Computed values

| crystal | space group | system | method | remark | result |
|---|---|---|---|---|---|
| tetragonal Sr2CuGaO3S | P4/nmm | small hole polaron | r²SCAN | no self-trapped carrier was found | trapping energy E_trap 0.00 eV |
| rhombohedral MnSnS2 | R-3m | - | r²SCAN | - | absorption cross section per unit volume of a small sphere in water from 400 to 700 nm 25 μm²/μm³; absorption cross section per unit volume of a small sphere in water from 700 to 1350 nm 8.3 μm²/μm³ |
| P63/mmc Zr(0001) on I-42m Cu2WS4(001) | - | - | r2SCAN+rVV10 | - | shortest distance across the interface 2.50 Å; interface dipole -0.42 eV |
| K2NiIO6 | C2/m | - | r²SCAN | - | V_zz(K) 1.45 ×10²¹ V/m²; η of the EFG at K 0.53; abs(C_Q) for K 2.11 MHz; highest-frequency K NQR line 1.10 MHz; V_zz(Ni) -6.42 ×10²¹ V/m²; η of the EFG at Ni 0.31 |
| tetragonal ZrMn2Si2 | I4/mmm | - | r²SCAN | - | abs(C_Q) for Mn 24.0 MHz; highest-frequency Mn NQR line 7.21 MHz; V_zz(Si) 0.70 ×10²¹ V/m²; η of the EFG at Si 0.00 |
| cubic ZrFe4Pd | F-43m | - | r²SCAN | - | smallest iron–iron separation d_min 2.45 Å; shortest Fe–Pd bond length 2.87 Å; shortest Zr–Fe bond length 2.87 Å |
| tetragonal Ti2Pt2InBi | I-42d | - | r²SCAN | - | average on-site force constant of Ti 134 N/m; average on-site force constant of Pt 186 N/m; average on-site force constant of In 162 N/m; average on-site force constant of Bi 183 N/m |
| cubic Os2TiAl | Fm-3m | (221) surface plane | r²SCAN | - | surface energy σ 3.09 J/m2 |
| CuTeF6 | P-1 | - | r²SCAN | - | hole mass 8° off the (010) normal 0.62 m_e; hole effective mass m_h* at 6° to the [10−1] axis 2.1 m_e; hole effective mass m_h* at 8° to the [101] axis 3.4 m_e |
| cubic HfNiCuIn | F-43m | - | MS1 | - | density of states within about 0.2 eV of the Fermi energy 0.402 states/eV per atom; ⟨v_F⟩ 4.669 10⁵ m/s |
| Sc2As | P4/nmm | - | PET-MAD-S 1.6 (machine-learned potential) | - | min. optical phonon freq. at Γ (imag. as negative) 113.1 cm⁻¹ |
| monoclinic AgHgPTe4 | Pc | - | r²SCAN | - | harmonic average of the effective mass of holes over crystal directions 0.206 m_e |